Computed values

According to r2SCAN+U, Br6 Rb1 Tl1 U1 [P-31c] has a shortest U–Br bond length of 2.80 angstrom, a shortest Tl–Br bond length of 3.32 angstrom and a shortest Rb–Br bond length of 3.47 angstrom.
At the r2SCAN level, Ti1 V5 [C2/m] shows a minimum V–V interatomic distance of 2.60 angstrom and a shortest Ti–V bond length of 2.65 angstrom.
At the r2SCAN level, Ge2 Ni1 Sr1 [R-3m] shows a shortest Ni–Ge bond length of 2.44 angstrom and a shortest Sr–Ge bond length of 3.16 angstrom.
At the r2SCAN+rVV10 level, Ag1 Ba2 S5 U1 [Cmc21] shows a shortest Ag–S bond length of 2.45 angstrom, a shortest U–S bond length of 2.53 angstrom and a shortest Ba–S bond length of 3.02 angstrom.
According to r2SCAN, ordered K0.5Li0.5FeP [P4mm] has a shortest Fe–P bond length of 2.30 angstrom, a shortest Li–Fe bond length of 2.66 angstrom and a shortest K–P bond length of 3.23 angstrom.
According to r2SCAN+U, C2 Cu1 O6 Rb2 [C2/m] has a shortest C–O bond length of 1.25 angstrom, a shortest Cu–O bond length of 1.95 angstrom and a shortest Rb–O bond length of 2.85 angstrom.
According to r2SCAN, Au2 Ca6 Cl1 N3 [P-3m1] has a shortest Ca–N bond length of 2.43 angstrom, a shortest Ca–Cl bond length of 2.95 angstrom and a shortest Ca–Au bond length of 3.11 angstrom.
At the r2SCAN level, Cr5 Mo1 V4 [P4/mmm] shows a shortest V–Cr bond length of 2.55 angstrom and a shortest Mo–Cr bond length of 2.58 angstrom.